PBE0 predicts that a pair made of oxygen incorporated on the nitrogen sublattice and sulfur incorporated on the nitrogen sublattice in wurtzite AlN [P6_3mc, no. 186] has a transition level above valence band (+2/0) of 4.67 eV.
r²SCAN predicts that AgMn2Se4 [Fd-3m] has a field gradient's asymmetry (Se) of 0.00.
PBEsol gives tetragonal AgAlSiSe4 [I-4, no. 82] a mean electron mass of 0.20 electron masses.
a dielectric-dependent hybrid with spin–orbit coupling predicts that the β-Ga2O3–β-(Al0.75In0.25)2O3 heterointerface, (010) orientation, at the in-plane lattice constant of β-Al0.75In0.25GaO3 (remark: this method failed a lab check: barrier for holes) has a hole barrier from the first layer into the second of 0.237 eV.